Computed values

| Formula | Space group | System | Method | Remark | E<sub>strained</sub> − E<sub>unstrained</sub> [meV atom⁻¹] |
|---|---|---|---|---|---|
| tetragonal GaInCo<sub>2</sub>Ir<sub>2</sub>Hf<sub>2</sub> | P-4m2 | (001) plane strained biaxially by -2% | r2SCAN | doubtful | 14.07 |